Formula & Symmetry & Functional & Absorption cross section per particle volume (C$_{abs}$/V) for a small sphere immersed in water, 400 to 700 nm [μm²/μm³] & Absorption cross section per particle volume (C$_{abs}$/V) for a small sphere immersed in water, 700 to 1350 nm [μm²/μm³] \\
\hline
Zn$_{2}$Cu$_{3}$Ni & C2/m & r2SCAN & 22 & 2.9 \\
ZrGeTe & P4/nmm & r2SCAN & 9.5 & 8.0 \\